Simulation summary

Task: estimate the r2SCAN result for Al1 Ga1 Ir2 Mn2 Ti2 (C222).
Answer: quadrupole asymmetry parameter for manganese 0.18, Vzz(Ga) -1.58 ×10²¹ V/m² and quadrupole asymmetry parameter for gallium 0.09

Task: estimate the r2SCAN result for Ca1 Cu1 Sr3 (Pm3̄m).
Answer: quadrupole asymmetry parameter for strontium 0.00, Vzz(Ca) 0.00 ×10²¹ V/m² and Vzz(Cu) 0.00 ×10²¹ V/m²

Q: What does r2SCAN give for N2 S1 Zn1 Zr4 (P6̄m2)?
A: The quadrupole asymmetry parameter for sulfur is 0.00, the magnitude of the S quadrupole coupling constant is 6.69 MHz and the maximum sulfur nuclear quadrupole resonance (NQR) frequency is 3.34 MHz.

Q: What does r2SCAN give for Pt2 Re1 Rh2 (I4/mmm)?
A: The quadrupole asymmetry parameter for rhenium is 0.00, the Vzz(Rh) is 0.93 ×10²¹ V/m² and the quadrupole asymmetry parameter for rhodium is 0.00.

Task: estimate the r²SCAN+rVV10 result for chalcopyrite CuGaTe₂.
Answer: quadrupole asymmetry parameter for tellurium 0.73

Q: What does r2SCAN give for B2 Ca2 Pd1 Pt6 Sr1 (R3̄m)?
A: The quadrupole asymmetry parameter for boron is 0.00.

Task: estimate the r2SCAN result for Au4 La1 Mg2 Zn1 (R3̄m).
Answer: quadrupole asymmetry parameter for lanthanum 0.00, maximum lanthanum nuclear quadrupole resonance (NQR) frequency 0.464 MHz, Vzz(Mg) 1.05 ×10²¹ V/m² and quadrupole asymmetry parameter for magnesium 0.00

Q: What does r2SCAN give for Ba1 Ga12 Ge4 (Im3̄)?
A: The quadrupole asymmetry parameter for germanium is 0.00, the magnitude of the Ge quadrupole coupling constant is 7.16 MHz and the maximum germanium nuclear quadrupole resonance (NQR) frequency is 1.19 MHz.